hexagonal close-packed niobium / GGA-PBEsol / unit cell volume: 35.97 Å³ / number of atoms in the cell: 2 / volume per atom: 17.98 Å³